LiLa2Ni4Si3 in P-4m2
functional: r2SCAN
La 5d contribution to N(EF) in states per eV per La atom: 0.79
La 4f contribution to N(EF) in states per eV per La atom: 0.10
Ni 3d contribution to N(EF) in states per eV per Ni atom: 0.65
Si 3p contribution to N(EF) in states per eV per Si atom: 0.58

MgCu8Ga3 in #156
functional: r2SCAN
Cu 3d contribution to N(EF) in states per eV per Cu atom: 0.089
Ga 4s contribution to N(EF) in states per eV per Ga atom: 0.085
Ga 4p contribution to N(EF) in states per eV per Ga atom: 0.39

Mg8RuZn2 in C2/m
functional: r2SCAN
Ru 4d contribution to N(EF) in states per eV per Ru atom: 1.12
Zn 3d contribution to N(EF) in states per eV per Zn atom: 0.004

Fe3NiAl4 in P4/mmm
functional: r2SCAN
Fe 3d contribution to N(EF) in states per eV per Fe atom: 0.45
Ni 3d contribution to N(EF) in states per eV per Ni atom: 0.32
Al 3p contribution to N(EF) in states per eV per Al atom: 0.13

Ta2V3Si in P63/mmc
functional: r2SCAN
Ta 5d contribution to N(EF) in states per eV per Ta atom: 0.67
V 3d contribution to N(EF) in states per eV per V atom: 1.02
Si 3p contribution to N(EF) in states per eV per Si atom: 0.24

K7AuH5 in #63
functional: r²SCAN+rVV10
Au 5d contribution to N(EF) in states per eV per Au atom: 0.009
H 1s contribution to N(EF) in states per eV per H atom: 0.052

Ta2AlB in P63/mmc
functional: r2SCAN
Ta 5d contribution to N(EF) in states per eV per Ta atom: 0.39
Al 3p contribution to N(EF) in states per eV per Al atom: 0.10
B 2p contribution to N(EF) in states per eV per B atom: 0.031

AuZn5 in #8
functional: r2SCAN
Au 5d contribution to N(EF) in states per eV per Au atom: 0.040
Zn 3d contribution to N(EF) in states per eV per Zn atom: 0.004